Calculated properties

Crystal; Symmetry; Functional; Optical dielectric constant; Refraction index; Birefringence; R (below Eg); High-frequency polarizability α∞ [Å³ per formula unit]
Ca2SnSe3; P-3m1; HSE06; 7.14; 2.67; 0.144; 0.207; 25.4
InNF; C2/m; HSE06; 3.84; 1.96; 0.408; 0.105; 7.24